Calculated properties

## SbF5 [C2/c, monoclinic]
rev-vdW-DF2 results
unit cell volume: 354.5 Å³
number of formula units Z: 4

## V2Bi4O11 [Cm, monoclinic]
r2SCAN meta-GGA results
unit cell volume: 484.2 Å³
number of formula units Z: 2

## TiCuSrO4 [I4mm, tetragonal]
SevenNet-0 (machine-learned potential) results
unit cell volume: 168.3 Å³
number of atoms in the cell: 14

## LiNbO2 [R3m]
HSE06 hybrid DFT results
unit cell volume (hexagonal axes): 114.3 Å³
number of formula units Z: 3